Computed values

Q: What does r2SCAN+U give for MnNb2O6 (manganese niobate) (No. 162)?
A: The magnetic moment per formula unit is 0.00 μB.

Task: estimate the PBE result for B2 FeAl (remark: other calculations of this phase find no net moment).
Answer: magnetic moment per formula unit 0.67 μB